Computed values

crystal	symmetry	system	functional	remark	computed photodiode E$_g$ [eV]
Ca7SiN6	Pbcn	wavelength: 355, thickness: 2000, diameter: 50, bias: 3, gap: G0W0, bands: semilocal	G0W0@r2SCAN, without spin-orbit coupling	-	3.15
sulvanite Cu$_3$NbSe$_4$	P$\bar{4}$3m	wavelength: 355, thickness: 2000, diameter: 80, bias: 5, gap: HSE06, bands: semilocal, electron mobility: 22, hole mobility: 50	HSE06, with r2SCAN's spin-orbit correction	with an input set by hand	2.15